{"formula": "Fe₇Al", "sg": "I4/mmm, No. 139", "xc": "hybrid DFT (HSE06)", "remark": "doubtful: it includes the strain energy of another functional's geometry", "formation energy [eV per atom]": 0.01}
{"formula": "KCo(HCO2)3", "sg": "P6322", "xc": "r²SCAN+U and HSE06", "electronic permittivity": 2.27, "ionic permittivity": 3.54, "refractive index": 1.51, "birefringence": 0.069, "reflectance below the gap": 0.041, "electronic polarisability [Å³ per formula unit]": 12.9}
{"formula": "LaIr", "sg": "P63/mmc", "xc": "DFT (r2SCAN)", "bulk modulus [GPa]": 100}
{"formula": "LaRh₃P₂", "sg": "C2/m, No. 12", "xc": "DFT (r2SCAN)", "remark": "metallic, and in good metals electrons carry most of the heat", "bulk over shear modulus": 2.37, "longitudinal sound speed [km/s]": 5.55, "transverse sound speed [km/s]": 2.89, "mean sound speed [km/s]": 3.23, "Debye temperature [K]": 380, "minimum lattice thermal conductivity [W/(m K)]": 0.98}
{"formula": "Ca2RhSi", "sg": "R3m", "xc": "r²SCAN+rVV10", "field gradient Vzz (Rh) [×10²¹ V/m²]": 5.77, "field gradient's asymmetry (Rh)": 0.00, "field gradient Vzz (Si) [×10²¹ V/m²]": 5.06, "field gradient's asymmetry (Si)": 0.00}
{"formula": "Pnma YScO₃(001) on top of P-4m2 AlInP₂(100) [zincblende (110)]", "xc": "r²SCAN+rVV10", "work of separation [J/m²]": 2.09, "shortest distance across [Å]": 1.79, "interface dipole [eV]": -1.56}
{"formula": "WNb₅C₆", "sg": "P-6m2, No. 187", "xc": "OFR2", "volume [Å³ per atom]": 11.3}
{"formula": "α-P₃N₅", "sg": "C2/c, No. 15", "case": "N self-interstitial (Nᵢ), in equilibrium with the phases into which the crystal would decompose", "xc": "r²SCAN with HSE06 band edges", "remark": "further charges may be stable", "formation energy with Fermi level at valence band top (charge +1) [eV]": 2.50, "formation energy with Fermi level at valence band top (charge 0) [eV]": 4.34, "formation energy with Fermi level at valence band top (charge -1) [eV]": 7.01, "formation energy with Fermi level at valence band top (charge -2) [eV]": 9.77, "formation energy with Fermi level at valence band top (charge -3) [eV]": 12.48}
{"formula": "Mn₃HgTe₄", "sg": "R3m, No. 160", "xc": "DFT (PBEsol)", "remark": "not the ground state", "volume [Å³ per atom]": 31.3}
{"formula": "CsTe", "sg": "Pbam, No. 55", "xc": "DFT (PBEsol)", "remark": "without LO-TO splitting", "highest zone-center phonon [cm⁻¹]": 170}
{"formula": "Li₂PtIn", "sg": "F-43m, No. 216", "xc": "PBEsol with spin–orbit coupling", "superconducting gap [meV]": 0.021, "London penetration depth [nm]": 34, "coherence length [nm]": 6500, "Sommerfeld coefficient with phonon enhancement [mJ/(K² mol of formula units)]": 4.7, "states of both spins at Fermi level [per eV per atom]": 0.36, "plasma energy [eV]": 6.9}
{"formula": "Hf₃Zr₂SSe₉", "sg": "P3m1, No. 156", "case": "neutral Zr vacancy (V_Zr) (site 2 of 2), 45-atom cell", "xc": "DFT (LDA)", "computed gap between filled and empty levels [eV]": 0.000}